Computed values

At the r2SCAN level, RbZn2Sb2 [Pnma] shows a bulk modulus of 39 GPa.
At the PET-MAD-S 1.6 (machine-learned potential) level, trigonal RbCdTlCl6 [P312] shows a lowest zone-centre optic mode frequency (negative when imaginary) of 48.55 cm-1.